DFT results

SnGaInCa in Pmmm, No. 47; DFT (r2SCAN); PDOS(EF) of tin 5p orbitals per eV per atom of Sn: 0.39
AlFrS3 in P21/c, No. 14; r²SCAN+rVV10; ΔE_hull: 19 meV atom⁻¹; calculated density: 4.00 g cm⁻³; heat of formation with spin-orbit effects included: -1.206 eV atom⁻¹
InGa3Zn2O8 in R-3m, No. 166; DFT (r2SCAN); electron effective mass: 0.25 mₑ
Ni12MnHf3 in P4/mmm, No. 123; DFT (r2SCAN); abs(m_spin) on Mn (SOC): 3.72 μ_B; total spin magnetic moment with spin-orbit coupling: 5.46 μB per formula unit